DFT (LDA) run on GeSSe (P3m1) finished: unit cell volume = 60.09 Å³, number of atoms in the cell = 3
GFN1-xTB (tight binding) run on N8 Si5 Zr1 (I4̄) finished: unit cell volume (28 atoms) = 308.7 Å³
hybrid DFT (HSE06) run on As4 Ga1 In3 (P4̄m2) finished: unit cell volume = 216.3 Å³, number of atoms in the cell = 8, volume per atom = 27.04 Å³
DFT (r2SCAN) run on As2 Ca1 (Cmcm) finished: unit cell volume (Z = 4) = 269.2 Å³
DFT (PBEsol) run on Rh3Ni2 (R-3m) finished: unit cell volume (hexagonal axes, 15 atoms) = 187.1 Å³
DFT (r2SCAN) run on Co1 In8 Sc2 (P4/mmm) finished: unit cell volume (Z = 1) = 236.9 Å³
DFT (PBEsol) run on As2 Ca1 Fe1 O6 (R3) finished: unit cell volume (hexagonal axes, Z = 3) = 390.9 Å³, volume per atom = 13.03 Å³
r2SCAN+D3(BJ) run on Hf2 Pt1 Se8 Sn1 (P2/m) finished: unit cell volume (12 atoms) = 297.4 Å³, volume per atom = 24.78 Å³
AM05 run on Al3 Fe1 Pd2 (P4/mmm) finished: unit cell volume = 78.82 Å³, number of formula units Z = 1, volume per atom = 13.14 Å³
DFT (r2SCAN) run on Mo2 Nb4 Ti3 (P3̄m1) finished: unit cell volume = 153.1 Å³, number of atoms in the cell = 9
r2SCAN+rVV10 run on Al1 O5 Ti2 (Cmcm) finished: unit cell volume = 344.3 Å³, number of formula units Z = 4
DFT (PBE) run on vacancy-ordered double perovskite rubidium hexabromotitanate(IV) finished: unit cell volume (36 atoms) = 1259 Å³